Calculated properties

cesium lithium beryllium chloride CsLiBe$_{2}$Cl$_{6}$ [P1], gap: G0W0, wavelength: 157, thickness: 500; r²SCAN+rVV10 with independent particles and G0W0's gap, at 157 nm; refractive index at 157 nm (for photon energies below the direct gap): 1.84; birefringence Δn at 157 nm for a photon energy below the direct gap: 0.014